Computed values

## NaF2 (Immm)
r2SCAN + spin-orbit coupling results
magnetocrystalline anisotropy constant: 0.041 MJ/m³
magnetocrystalline anisotropy (MCA): 0.0048 meV per magnetic atom

## WMn3B4 (Pm)
r2SCAN + spin-orbit coupling results
magnetocrystalline anisotropy constant: 1.46 MJ/m³
magnetocrystalline anisotropy (MCA): 0.22 meV per magnetic atom
anisotropy field: 3.2 T
hardness parameter κ: 1.17
upper bound on (BH)_max: 266 kJ/m³
spin contribution to the magnetization: 1.16 T